DFT results

- Ba5SrO6 in No. 12, missing oxygen atom (v_O), site 8j at 0.24 0.34 0.74, in the growth that favours it most: r²SCAN with HSE06 band edges (remark: further charges may be stable) formation energy with Fermi level in mid gap -1.63 eV
- BaTiO3 (BTO) in No. 20, hydrogen interstitial (H_i), in the growth that favours it most: r²SCAN with HSE06 band edges (remark: further charges may be stable) formation energy with Fermi level in mid gap -0.13 eV
- skutterudite iridium triarsenide, tin at the arsenic position (Sn_As), in the growth that favours it most: r²SCAN with HSE06 band edges formation energy with Fermi level in mid gap -0.07 eV
- Te2SO7 in No. 31, antimony at the tellurium position (Sb_Te), in the growth that favours it most: r²SCAN+rVV10 with HSE06 band edges (remark: further charges may be stable; The perfect crystal gains by a distortion that a defect or a carrier set off in another calculation, so it is probably unstable at 0 K, and these numbers are for the undistorted form) formation energy with Fermi level in mid gap 0.05 eV